First-principles data

Zn2HfSnN4 (space group Pc) by r²SCAN -> shear modulus of elasticity 60 GPa, tensile modulus 159 GPa
(11-20) wurtzite InP surface by the study of adsorption in HSE06+D4 (starting from r2SCAN's structures) -> H adsorption energy (HSE06+D4) 0.44 eV